Fe(110) (Im3̄m)/LaTaO₄(100) (P2₁/c) interface
functional: r²SCAN+rVV10
remark: this method failed a lab check: work of separation
ideal work of separation (W_sep): 0.811 J/m²

AgInTe₂(001) (I4̄2d)/KAs(001) (P2₁2₁2₁) interface
functional: r²SCAN+rVV10
ideal work of separation (W_sep): 0.67 J/m²
minimum interfacial distance: 2.96 angstrom
dipole potential step across the interface: 3.07 eV

Co(0001) (P6₃/mmc)/Cs₂SnCl₆(111) (Fm3̄m) interface
functional: r²SCAN+rVV10
remark: this method failed a lab check: work of separation
ideal work of separation (W_sep): 0.880 J/m²

Al(111) on CaF2(110) (fluorite structure)
functional: r²SCAN+rVV10
remark: this method failed a lab check: a work of adhesion's change between two substrates
separation work: 0.43 J/m²
work of adhesion W_ad (at most 2γ_metal): 0.43 J/m²
θ_c: 126 deg

BiFeO₃(112̄0) (R3c)/BaSnO₃(110) (Pm3̄m) interface
functional: r²SCAN+rVV10
ideal work of separation (W_sep): 2.67 J/m²
minimum interfacial distance: 2.07 angstrom
dipole potential step across the interface: 0.0719 eV

HfO₂(111̄) (P2₁/c)/SnO₂(110) (P4₂/mnm) interface
functional: r²SCAN+rVV10
ideal work of separation (W_sep): 2.37 J/m²
minimum interfacial distance: 2.04 angstrom
dipole potential step across the interface: -0.729 eV

GaSb(110) (F4̄3m)/LaAlO₃(112̄0) (R3̄c) interface
functional: r²SCAN+rVV10
ideal work of separation (W_sep): 0.73 J/m²
minimum interfacial distance: 1.94 angstrom
dipole potential step across the interface: 0.91 eV

ZrSi₂(021) (Cmcm)/Al(111) (Fm3̄m) interface
functional: r²SCAN+rVV10
ideal work of separation (W_sep): 2.07 J/m²
minimum interfacial distance: 2.41 angstrom
work function of the film minus that of the substrate: 0.77 eV

Sb₂Te(0001) (P3̄m1)/GaS(0001) (P6₃/mmc) interface
functional: r²SCAN+rVV10
remark: this method failed a lab check: work of separation
ideal work of separation (W_sep): 0.23 J/m²

SrTl(110) (Pm3̄m)/Al₂TiO₅(010) (Cmcm) interface
functional: r²SCAN+rVV10
remark: this method failed a lab check: work of separation
ideal work of separation (W_sep): 1.03 J/m²

Al(111) (Fm3̄m)/CsBr(110) (Pm3̄m) interface
functional: r²SCAN+rVV10
remark: this method failed a lab check: work of separation
ideal work of separation (W_sep): 0.297 J/m²

CoPt(101) (P4/mmm)/TaB₂(0001) (P6/mmm) interface
functional: r²SCAN+rVV10
ideal work of separation (W_sep): 5.27 J/m²
minimum interfacial distance: 2.44 angstrom
work function of the film minus that of the substrate: 0.192 eV